With DFT (r2SCAN), we obtain for Bi6Ti3MoO18 in P1 a calculated slope of the minimum direct gap vs. ln(V/V$_{0}$) of 4.03 eV and a K of 71.2 GPa.